Compound & Symmetry & Case & Functional & Result & lab value \\
\hline
AgNbO3 & Pm-3m & - & HSE06 & calculated energy band gap 2.73 eV & AgNbO3 (perovskite): band gap 2.7 eV (approximate value) \\
Mn2PI & P-3m1 & - & r2SCAN & magnetization M 0.00 μB per atom & - \\
LiSr2CuAs2 & Pmmn & - & HSE06 & calculated smallest direct gap 1.19 eV & - \\
Pt2Ga3 & P-3m1 & on the lattice of Ni2Ga3 & r2SCAN & density of states N(E) averaged over approximately E_F ± 0.2 eV 0.143 states/eV per atom; orientationally averaged unscreened plasma frequency 6.244 eV; intraband plasma frequency ω_p (E ∥ ab) 6.863 eV; free-carrier plasma energy in the c direction 4.773 eV; bulk resistivity × MFP, directional mean 15.14 10⁻¹⁶ Ω m²; (ρλ)_ab 12.59 10⁻¹⁶ Ω m² & - \\
Li2In2GeSe6 & Cc & - & r2SCAN+rVV10 & calculated density 4.63 g/cm3; signed distance to the hull of all other phases (positive above) 6 meV atom⁻¹; cohesive energy per atom 3.44 eV/atom & density 4.642 g/cm³ (monoclinic, X-ray density) \\
Ti2CGe MAX phase & P63/mmc & -0.75% uniaxial strain along [0001] & PBEsol & lattice parameter a 3.059 Å; lattice parameter c 12.79 Å; calculated density 5.779 g/cm3; average nearest-neighbor distance 2.255 Å; smallest first-neighbour distance of titanium 2.104 Å; longest Ti–neighbour distance in the first coordination sphere 2.104 Å & unstrained Ti2CGe (P63/mmc): a = 3.078, c = 12.934 Å (298 K), density 5.68 g/cm³ (theoretical density from lattice parameters) \\
MgZnSn & F-43m & - & PBE & calculated density 4.77 g/cm3; signed distance to the hull of all other phases (positive above) 99 meV atom⁻¹; cohesive energy per atom 1.94 eV/atom; Fermi-level density of states 0.20 per eV per atom & - \\
BaSrTc2O6 & P4/mmm & - & HSE06 & formation energy -2.27 eV/atom & - \\